Computed values

Calculations on In6Al2O (Fm-3m) with r2SCAN meta-GGA yield a unit cell volume of 814.8 Å³ and a number of atoms in the cell of 36. Calculations on EuFe2P2 (I4/mmm, tetragonal) with r2SCAN meta-GGA yield a unit cell volume (10 atoms) of 165.7 Å³ and a volume per atom of 16.57 Å³.